r2SCAN+rVV10 run on TaS2 [Fmm2] finished: saturation magnetic polarisation Js = 0.13 T, P(EF) = -53 %
r2SCAN with HSE06 band edges run on BaSb2O6 [P-31m], Tb replacing Ba (Tb_{Ba}), at the defect's most favorable μ limit (remark: further charges may be stable) finished: ΔEf(q = +1) with the Fermi energy at the VBM = -1.90 eV, ΔEf(q = -1) with the Fermi energy at the VBM = 7.41 eV